DFT results

At the r²SCAN+rVV10 level, Sr$_5$In$_2$As$_6$ (space group Pbam, #55) shows a C44 of 30.6 GPa, a C55 of 28.9 GPa and a C66 of 33.7 GPa.